First-principles data

DFT-r2SCAN gives BaCuO₇Te₂ (Ama2) (T = 600 K) a 100 × F_cubic/F_harmonic at classical thermal displacements of 21, a percentage share of four-phonon interactions in the scattering of heat-conducting phonons of 14 and a percentage of lattice thermal conductivity from wave-like tunnelling of 22.
DFT-HSE06 gives Ce₂Cl₂FN (Ibam) a maximum absolute local magnetic moment on Ce (atomic-sphere integration) of 0.94 μ_B.
SCAN0 gives hexagonal BMg₃N₃ (under uniaxial strain of -1.5% in the [11̄00] direction) a calculated E_g of 3.39 eV.
DFT-r2SCAN gives BaGaThN3 (P21/m) a formation energy relative to the convex hull of 80 meV per atom, an atomization energy per atom of 5.28 eV/atom, a ρ_calc of 7.04 g/cm^3 and a formation enthalpy with spin-orbit coupling of -1.088 eV/atom.
AM05 predicts that GeMo₂Ni₂Si₃ (P4mm) has an E_form of -0.27 eV/atom.
the Boltzmann equation for a metal (on r2SCAN's electron-phonon coupling, with PBEsol's spin-orbit correction) predicts that SbTe5 (P2/m) has an electron mean free path λ at room temperature (r2SCAN, with any SOC correction) of 5.9 nm, a phonon-limited electrical resistivity at room temperature (r2SCAN, including any spin-orbit correction) of 83.26 micro-ohm cm, a line resistivity at 8 nm linewidth and 300 K (square cross-section, r2SCAN with any spin-orbit coupling correction) of 117.3 micro-ohm cm, a τ_Drude (300 K, r2SCAN, SOC-corrected where applicable) of 10.2 fs, a ρ_max/ρ_min over crystal directions of 1.48 and a ρ_ph(300 K) along the most conductive axis of 72.26 micro-ohm cm.
r2SCAN+D3(BJ) predicts that Ba3La4O9 (R32) (remark: without LO-TO splitting) has a highest-frequency Γ mode without LO–TO splitting of 600 1/cm.
DFT-HSE06 predicts that Bi₆Ca₄O₁₃ (Amm2) (pressurized to 10 GPa) has a maximum distance from O to its first-shell neighbors of 2.434 Å and a ΔV/V_0 of -11.13 %.